With r²SCAN, we obtain for IrCu3H6 (P-31c) a volume of the conventional unit cell of 197.0 Å³ and a number of atoms in the cell of 20.
Calculations on AcTh$_{2}$P$_{2}$ (I4/mmm, tetragonal) with r²SCAN yield a conventional cell volume of 305.3 Å³ and a number of formula units Z of 2.
With LDA, we obtain for beta-silicon nitride a unit cell volume (14 atoms) of 144.6 Å³ and a volume per atom of 10.33 Å³.
With rev-vdW-DF2, we obtain for TaV$_{3}$O$_{8}$ (R-3, rhombohedral) a unit cell volume (hexagonal axes, 36 atoms) of 344.0 Å³ and a volume per atom of 9.556 Å³.
With CHGNet 0.3.0 (machine-learned potential), we obtain for Nb$_{2}$Mo$_{5}$W$_{5}$ (P2/c, monoclinic) a unit cell volume of 393.4 Å³ and a number of formula units Z of 2.
With PET-MAD-S 1.6 (machine-learned potential), we obtain for CaMg$_{3}$Zn (P2$_{1}$/m, monoclinic) a unit-cell volume (Z = 2) of 243.5 Å³ and a volume per atom of 24.35 Å³.
With HSE, we obtain for Tl$_{5}$Br$_{4}$I (C2/m, monoclinic) a volume of the unit cell of 795.0 Å³, a number of atoms in the cell of 20 and a volume per atom of 39.75 Å³.
Calculations on antifluorite magnesium germanide (Fm-3m, cubic) with WC yield a unit cell volume of 258.9 Å³ and a number of atoms in the cell of 12.
With r²SCAN, we obtain for TaSiO$_{4}$ (C2, monoclinic) a volume of the conventional unit cell of 985.0 Å³ and a number of atoms in the cell of 72.
With HSEsol, we obtain for Pd4CuNiIn6 (I4/mmm) a unit cell volume of 394.0 Å³ and a number of formula units Z of 2.
With MS2, we obtain for BaSrCa$_{4}$P$_{2}$As$_{2}$ (I4mm, tetragonal) a conventional cell volume of 700.9 Å³, a number of formula units Z of 2 and a volume per atom of 35.05 Å³.
Calculations on V$_{3}$Cu (Pm-3m, cubic) with r²SCAN yield a unit cell volume (Z = 1) of 51.67 Å³.
Calculations on ZnGaAlSe$_{4}$ (I-4, tetragonal) with r²SCAN+rVV10 yield a unit-cell volume of 332.1 Å³ and a number of formula units Z of 2.
With r²SCAN, we obtain for tetragonal ordered Ba₀.₅Sr₀.₅HfO₃ (P4/mmm, no. 123) a volume of the unit cell (10 atoms) of 142.7 Å³ and a volume per atom of 14.27 Å³.
With LDA, we obtain for B3 aluminum antimonide a unit cell volume of 227.0 Å³ and a number of atoms in the cell of 8.
Calculations on Pt2Ga (P63/mmc) with GGA-PBEsol yield a cell volume V of 88.80 Å³ and a number of formula units Z of 2.
With r²SCAN, we obtain for Hf$_{2}$Al (I4/mcm, tetragonal) a unit cell volume of 243.0 Å³, a number of atoms in the cell of 12 and a volume per atom of 20.25 Å³.
With PET-MAD-S 1.6 (machine-learned potential), we obtain for Rb$_{2}$NiAs$_{2}$ (Cmcm, orthorhombic) a volume of the conventional unit cell of 578.3 Å³ and a number of formula units Z of 4.
Calculations on Cs2CdS2 (Ibam) with LC-ωPBE+SOC yield a cell volume V (20 atoms) of 689.4 Å³.
Calculations on Li$_{2}$PbGeS$_{4}$ (I-42m, tetragonal) with r²SCAN yield a volume of the conventional unit cell of 334.1 Å³ and a number of formula units Z of 2.
Calculations on SrCO$_{3}$ (strontium carbonate) (P4$_{1}$2$_{1}$2, tetragonal) with r²SCAN yield a cell volume V of 257.8 Å³ and a number of atoms in the cell of 20.
With LDA, we obtain for Sn2CdZnO4 (P4/mmm) a cell volume V of 107.4 Å³ and a number of formula units Z of 1.
Calculations on Cs$_{4}$CdZnSn$_{2}$ (C2/m, monoclinic) with GGA-PBEsol yield a unit cell volume of 688.5 Å³ and a number of formula units Z of 2.
Calculations on V$_{5}$Cu (P4/mmm, tetragonal) with r²SCAN+rVV10 yield a cell volume (6 atoms) of 77.50 Å³ and a volume per atom of 12.92 Å³.
With PET-OMAD-S (machine-learned potential), we obtain for Ga3NAs2 (P3m1) a cell volume V of 112.1 Å³ and a number of atoms in the cell of 6.
Calculations on KNbO$_{3}$ (potassium niobium oxide) (Pm-3m, cubic) with MACE-MPA-0 (machine-learned potential) yield a volume of the unit cell of 66.77 Å³, a number of formula units Z of 1 and a volume per atom of 13.35 Å³.
Calculations on BaSi (barium monosilicide) (Cmcm, orthorhombic) with optB88-vdW yield a cell volume of 252.5 Å³ and a number of atoms in the cell of 8.
With r²SCAN+D3(BJ)-ATM, we obtain for SrMgAuSi$_{2}$ (I-4m2, tetragonal) a volume of the unit cell (Z = 2) of 201.7 Å³.
With PET-OMat-S (machine-learned potential), we obtain for Y$_{6}$AsPS$_{4}$ (C2/m, monoclinic) a conventional cell volume of 528.2 Å³ and a number of formula units Z of 2.
With HSE, we obtain for Sr$_{2}$CdSb$_{2}$ (Cmc2$_{1}$, orthorhombic) a unit-cell volume of 681.9 Å³, a number of formula units Z of 4 and a volume per atom of 34.09 Å³.
Calculations on Sr$_{2}$FeH$_{6}$ (Fm-3m, cubic) with r²SCAN yield a volume of the conventional unit cell (36 atoms) of 405.7 Å³.
Calculations on Zn$_{3}$STe$_{2}$ (I2$_{1}$2$_{1}$2$_{1}$, orthorhombic) with GGA-PBEsol yield a unit cell volume (24 atoms) of 539.3 Å³.